DFT results

| compound | space group | theory | formation energy from the elements [eV atom⁻¹] |
|---|---|---|---|
| TaNbPd10 | C2/m | HSE06 | -0.50 |
| La6InSn | P4/mmm | r2SCAN | -0.47 |
| BaCu₃O₁₂Sn₄ | Im3̄ | r2SCAN+U | -1.73 |
| Ge₂Mg₂Si | R3m | PET-OMAD-S (machine-learned potential) | 0.28 |